Calculated properties

r2SCAN+rVV10, averaged at 300 K run on cubic AuBa2Sb (Fm-3m) finished: ⟨m_h*⟩ = 0.28 m_e